{"formula": "Cd2Ge2As3P", "sg": "C2, No. 5", "case": "temperature: 300, mass of: As, mass: 31.0", "xc": "Boltzmann equation in r2SCAN+rVV10, with As's mass set to 31", "directionally averaged κ_L at 300 K from the r2SCAN phonon BTE with one element's mass altered [W m-1 K-1]": 9.08, "r2SCAN Boltzmann-transport lattice thermal conductivity κ_l along the best-conducting direction at 300 K after mass substitution on one element [W m-1 K-1]": 9.35, "κ_lat along the lowest-conductivity axis (T = 300 K, BTE, r²SCAN, mass of one atomic species changed) [W m-1 K-1]": 8.54, "r2SCAN-BTE phonon thermal conductivity anisotropy factor (highest/lowest direction) at 300 K after changing the atomic mass of one element": 1.09, "isotopically pure average lattice thermal conductivity at 300 K (r2SCAN, BTE, one element's mass changed) [W m-1 K-1]": 9.38, "mean fractional linewidth ⟨Γ/ω⟩ at T = 300 K from the phonon BTE (r2SCAN, one element assigned a different mass) [%]": 0.70}